{"formula": "TeSe2", "sg": "R-3m", "case": "+3% biaxial strain in the (0001) plane, other dimensions held", "xc": "vdW-DF-C09", "energy relative to the unstrained cell [meV/atom]": 15.40, "mean in-plane stress, positive in tension [GPa]": 2.814}